| Crystal | Space group | Case | Theory | Remark | Result |
|---|---|---|---|---|---|
| Pb2CdO2Cl2 | C2/m | at 300 K | r2SCAN+rVV10 | - | median speed (heat carriers along the worst direction) 1.1 km/s; median lifetime (heat carriers along the worst direction) 27 ps |
| TiSn2 (010) | Fddd | t_film = 9.7 Å | GAM | - | work function 3.77 eV |
| TaNb3As2P2 | Cm | - | PBEsol | - | formation energy -0.90 eV per atom |
| Y2Ti4In3C3 | C2/c | - | r²SCAN | - | plasma frequency 2.42 eV; rms Fermi velocity 3.15 ×10⁵ m/s; resistivity times mean free path 27.6 ×10⁻¹⁶ Ω m²; lowest plasma frequency 1.21 eV; highest plasma frequency 2.91 eV; resistivity times mean free path along best axis 19.0 ×10⁻¹⁶ Ω m² |
| LiTlFeBr4 | I-4 | - | r2SCAN+U+rVV10 | - | energy above hull 76 meV/atom; density 4.54 g/cm³; formation energy with spin-orbit coupling -1.040 eV/atom |
| Sn2HgBi2 | P-1 | - | PBEsol | - | lattice constant a 4.621 Å; lattice constant b 5.318 Å; lattice constant c 6.585 Å; density 10.06 g/cm³; mean distance to the nearest neighbour 3.068 Å; shortest distance between two atoms 3.065 Å |
| trigonal SiO2(01-11)/hexagonal CdS(11-20) | - | - | r2SCAN+rVV10 | - | shortest distance across 2.06 Å |
| BaMgAu2Al2 | P-3m1 | - | r²SCAN | - | bulk modulus 65 GPa |
| Sr5Ge2Bi2 | Cmce | - | r2SCAN+rVV10 | - | volume 34.6 Å³ per atom |
| PbMgS2 | P3m1 | at 2 GPa | r²SCAN | - | lattice constant a 4.013 Å; lattice constant c 7.721 Å; density 4.558 g/cm³; mean distance to the nearest neighbour 2.512 Å; shortest distance from Pb to its first shell of neighbours 2.726 Å; longest distance from Pb to its first shell of neighbours 2.726 Å |
| La2H2ClI3 | P3m1 | - | r2SCAN+D3(BJ) | - | formation energy -1.82 eV per atom |
| Ba6CeO8 (111) | Fm-3m | - | r²SCAN | - | surface energy 0.67 J/m² |
| V2Se3 | - | neutral Se vacancy (site 3 of 3) in a sheet, 30-atom cell | PBEsol | - | work function 4.92 eV |
| YbCu2Ge2 | I4/mmm | - | r²SCAN | - | states at Fermi level with spin-orbit coupling 0.87 per eV per atom |
| CsSc2SbO6 (0001) | R-3 | - | r²SCAN | - | surface ionization energy 4.37 eV |
| Ca3Cu3(PO4)4 | P2_1/c | - | r²SCAN | - | hole mass (along b) 1.6 m_e; hole mass (along a) 30 m_e |
| Ba4Ta2O9 | P321 | temperature: 300 | Boltzmann equation in PET-MAD, on a structure that the potential relaxed and DFT didn't | - | mean lattice thermal conductivity at 300 K by the Boltzmann equation in a learned potential 0.94 W/(m K); lattice thermal conductivity in its best direction at 300 K by the Boltzmann equation in a learned potential 0.99 W/(m K); lattice thermal conductivity in its worst direction at 300 K by the Boltzmann equation in a learned potential 0.91 W/(m K); ratio of the best direction's lattice thermal conductivity to the worst's at 300 K by the Boltzmann equation in a learned potential 1.08; mean lattice thermal conductivity with one isotope of each element at 300 K by the Boltzmann equation in a learned potential 0.94 W/(m K); mean width of the phonons, as a share of their frequency, at 300 K by the Boltzmann equation in a learned potential 4.70 % |
| Sc2RhAl8 | P4/mmm | - | r²SCAN | - | field gradient Vzz (Sc) -0.29 ×10²¹ V/m²; field gradient's asymmetry (Sc) 0.00; quadrupole coupling size (Sc) 1.54 MHz; highest NQR line (Sc) 0.330 MHz |
| Fe2Pd8Au | C2/m | - | r²SCAN | - | elastic constant (C11) 262 GPa; elastic constant (C12) 155 GPa; elastic constant (C13) 114 GPa; elastic constant (C22) 217 GPa; elastic constant (C23) 153 GPa; elastic constant (C33) 262 GPa |
| B1 YN | - | absolute temperature 600 K | r²SCAN | - | median free path (heat carriers) 14 nm; median speed (heat carriers) 4.1 km/s; median lifetime (heat carriers) 3.1 ps |
| Bi3SbS3Te3 | Pm | -1.6% uniaxial strain parallel to [010] | HSE06+D3(BJ) | - | computed smallest direct gap 0.865 eV |
| BiCdInBr6 | P-31c | - | r2SCAN+rVV10 | - | energy above hull 66 meV/atom; cohesive energy 2.56 eV/atom; density 4.85 g/cm³; formation energy with spin-orbit coupling -0.807 eV/atom |
| Ti2CoB2 | Cmmm | - | r²SCAN | - | electrons per atom (filled shells, Ti 3d) 2.9; band centre from the Fermi level (filled shells, Ti 3d) -2.29 eV; electrons per atom (filled shells, Co 3d) 7.7; band centre from the Fermi level (filled shells, Co 3d) -2.38 eV; electrons per atom (filled shells, B 2p) 2.7; band centre from the Fermi level (filled shells, B 2p) -3.96 eV |
| Sr3FeSn2O9 | P-3m1 | - | r2SCAN+U | - | magnetisation 0.24 T; spin polarisation at Fermi level 100 % |
| MgS2O6F2 | P-3 | electrons | r2SCAN + SOC | - | Seebeck coefficient at 900 K (doping 1e+18 per cm³) -572 μV/K; Seebeck coefficient at 900 K (doping 1e+19 per cm³) -374 μV/K; Seebeck coefficient at 900 K (doping 1e+20 per cm³) -187 μV/K |
| SnGeTe2 | P2_1/m | - | r2SCAN+rVV10 | - | density 6.11 g/cm³; energy above competing phases 48 meV/atom; cohesive energy 3.26 eV/atom |
| BaZnSi | P63/mmc | electrons | r2SCAN + SOC | The undoped crystal's own electrons and holes change the coefficient by 10 μV/K or more up to 10²¹ per cm³ at 300 K, up to 10²¹ at 600 K and up to 10²¹ at 900 K, and the second set's often at heavier doping and lower temperature too. Those values, of which some even have their sign reversed, hang on the overlap, and on giving electrons and holes the same relaxation time. r2SCAN can close a real gap. HSE06 gives these bands no gap | Seebeck coefficient at 900 K (doping 1e+18 per cm³) 2 μV/K; Seebeck coefficient at 900 K (doping 1e+19 per cm³) 2 μV/K; Seebeck coefficient at 900 K (doping 1e+20 per cm³) 1 μV/K; Seebeck coefficient at 900 K (doping 1e+21 per cm³) -10 μV/K |
| AlVCl6 | C2/c | - | r2SCAN+U+rVV10 | - | energy above hull 1 meV/atom; density 2.67 g/cm³ |
| L10-ordered MnIr | - | - | r²SCAN | - | net magnetic moment 0.00 μB per atom |
| Sm2Ru5Ga9 | I4/mmm | (111) surface | r²SCAN | - | surface energy 1.65 J/m² |
| Mg3In2I8 | C2/m | - | r2SCAN+rVV10 | - | nearest neighbours (Mg–I) 2.87 Å; nearest neighbours (In–I) 3.42 Å |
| Ta3Pd2 | I4/mmm | - | r²SCAN | - | electrons per atom (filled shells, Ta 5d) 3.9; band centre from the Fermi level (filled shells, Ta 5d) -2.29 eV; electrons per atom (filled shells, Pd 4d) 9.2; band centre from the Fermi level (filled shells, Pd 4d) -3.64 eV |